monoclinic Tl2Hg3Se4 (No. 15)
functional: HSE06+D3
E_form: -0.33 eV per atom

rhombohedral LaCaPO (No. 166)
functional: mBEEF
remark: doubtful: it includes the strain energy of another functional's geometry
E_form: -2.29 eV per atom